First-principles data

tetragonal SrSn₂Sb (space group P4/mmm, No. 123) by r2SCAN+rVV10 → electronic DOS at the Fermi energy 0.54 per eV per atom
tetragonal LaAuSe (space group P4/nmm, No. 129) by MS2 (remark: doubtful: it includes the strain energy of another functional's geometry) → formation enthalpy -1.10 eV/atom
cubic Cs₂Po (space group Fm3̄m, No. 225) by r2SCAN+rVV10 → average vibrational frequency of the cesium atoms 48 cm⁻¹, average vibrational frequency of the polonium atoms 48 cm⁻¹
monoclinic Mg₅Pd₂Ga₅ (space group C2/m, No. 12) by DFT (r2SCAN) → n(Pd 4d) per atom summed over filled states 9.4, Pd 4d-band center vs. EF (occupied states) -3.85 eV, n(Ga 4s) per atom summed over filled states 1.4, Ga 4s-band center vs. EF (occupied states) -6.51 eV, n(Ga 4p) per atom summed over filled states 2.8, Ga 4p-band center vs. EF (occupied states) -3.12 eV